First-principles data

When PbCaZrNbO6 (space group F-43m) is calculated with DFT (PBEsol), the unit cell volume is 537.9 Å³ and the number of formula units Z is 4.
We ran r2SCAN+rVV10 on C18H32CuN2O8P2 (space group P-1) and found that its unit cell volume (Z = 1) is 545.6 Å³.